DFT results

formula  space group  functional  remark  result
MnCuSe2  P-4m2  rVV10+SOC  -  electronic DOS in a window of about ±0.2 eV centered on the Fermi energy 0.422 states/eV per atom; maximum local spin moment 3.693 Bohr magnetons; maximum absolute site-resolved orbital moment m_orb 0.029 Bohr magnetons
Ag5(PO4)Se  P4/nmm  r2SCAN with spin–orbit coupling  The undoped crystal's own electrons and holes change the coefficient by 10 μV/K or more up to 10¹⁸ per cm³ at 600 K and up to 10¹⁹ at 900 K, and the second set's often at heavier doping and lower temperature too. Those values hang on the gap, and on giving electrons and holes the same relaxation time. r2SCAN usually makes a gap too narrow. HSE06 gives these bands a gap of 1.34 eV  electrical conductivity per relaxation time σ/τ of the undoped material at 600 K 0.016 ×10¹⁸ per Ω m s; electrical conductivity per relaxation time σ/τ of the undoped material at 900 K 0.21 ×10¹⁸ per Ω m s
orthorhombic NH4MnF3  -  r2SCAN+U  -  ΔHf -1.63 eV/atom
MgZr6Zn  P4/mmm  r2SCAN  -  plasma energy ħω_p 2.81 eV; Fermi-surface rms average of vF 2.91 ×10⁵ m/s; electrical resistivity times electron MFP 19.7 ×10⁻¹⁶ Ω m²; smallest principal plasma frequency 2.80 eV; maximum plasma frequency 2.84 eV; figure of merit ρλ along the optimal transport axis 19.5 ×10⁻¹⁶ Ω m²